DFT results

triclinic ordered In0.5Ga1.5O3 (P-1, no. 2)
functional: r²SCAN
formation energy relative to the convex hull: 12 meV/atom
cohesive energy (E_coh): 4.81 eV atom⁻¹
theoretical density: 6.13 g/cc

cubic IrPTe (P213, no. 198)
functional: r²SCAN
wavenumber ν̃ of the most intense IR line: 343 1/cm
intensity of the strongest infrared line: 418 km/mol
sum of IR intensities: 1040 km/mol
wavenumber of the highest-lying longitudinal polar phonon: 390 1/cm

monolayer GaS on Ta(110)
functional: r²SCAN+rVV10
remark: the sheet didn't stay whole
unrelaxed work of separation W_sep: 6.17 J/m2
sheet-to-surface distance: 1.78 angstrom
work function Φ of the contact: 4.98 eV
vacuum level change (sheet-covered minus bare surface): 0.207 eV

MoSi2-type CuHf2 (1 1 0) surface
functional: r²SCAN
remark: on (110), next to Hf
energy of dissociatively adsorbed H2O with adjacent fragments, using the r²SCAN functional: -3.84 eV

monoclinic In3ScSe6Y2 (C2/m, no. 12)
functional: r²SCAN+SOC
remark: The undoped crystal's own electrons and holes change the coefficient by 10 μV/K or more up to 10¹⁸ per cm³ at 900 K, and the second set's often at heavier doping and lower temperature too. Those values hang on the gap, and on giving electrons and holes the same relaxation time. r2SCAN usually makes a gap too narrow. HSE06 gives these bands a gap of 0.95 eV
undoped conductivity σ divided by scattering time τ at 600 K: 0.017 ×10¹⁸ per Ω m s
undoped conductivity σ divided by scattering time τ at 900 K: 0.24 ×10¹⁸ per Ω m s

rhombohedral CdF6Sn (R-3, no. 148), Al_Sn defect
functional: r²SCAN with HSE06 band edges
remark: further charges may be stable
zero-phonon line energy E_ZPL for capture of an electron by the defect with charge 0: 3.18 eV
lattice reorganization energy λ (e⁻ capture, initial q = 0): 2.30 eV
average vibrational quantum for electron capture by a centre of charge 0: 52 meV
lower limit of the Huang-Rhys parameter for electron capture at q = 0: 44.3
classical barrier for nonradiative electron capture in the 0 charge state: 0.09 eV

PbCd5Te3S3 (P1)
functional: r²SCAN
polycrystalline longitudinal elastic wave velocity vl: 3.275 km/s
aggregate shear-wave velocity VS: 1.481 km/s
Debye temperature from elastic constants: 158.1 K

monoclinic S6Te2Zr (C2/m, no. 12), -1% biaxial strain in the (001) plane
functional: r²SCAN0
computed smallest direct gap: 2.195 eV

orthorhombic AuBaLaSTe2 (Cmcm, no. 63), hole-type charge carriers
functional: r²SCAN+SOC
remark: The undoped crystal's own electrons and holes change the coefficient by 10 μV/K or more up to 10¹⁸ per cm³ at 900 K, and the second set's often at heavier doping and lower temperature too. Those values hang on the gap, and on giving electrons and holes the same relaxation time. r2SCAN usually makes a gap too narrow
Seebeck coefficient (1e+18 cm⁻³ doping, 300 K): 417 μV/K
Seebeck coefficient (1e+19 cm⁻³ doping, 300 K): 230 μV/K
Seebeck coefficient (1e+20 cm⁻³ doping, 300 K): 102 μV/K
Seebeck coefficient (1e+21 cm⁻³ doping, 300 K): 50 μV/K

cubic DyGa3Ru (Pm-3m, no. 221)
functional: r²SCAN
bare conduction-electron plasma energy Ep: 3.52 eV
energy of the lowest plasmon mode: 16.10 eV
solar absorptance of an opaque sample: 46 %
luminous transmittance of a 10 nm thick film: 20 %
mean imaginary part of the interband dielectric function from 800 to 2500 nm: 23

monoclinic MnMo2Y (P21/m, no. 11)
functional: r²SCAN
total magnetic moment per atom: 0.00 Bohr magnetons per atom

BaSrBiF (P4/nmm)
functional: GGA-PBEsol
lowest zone-center optical phonon frequency (negative if imaginary): 32.61 1/cm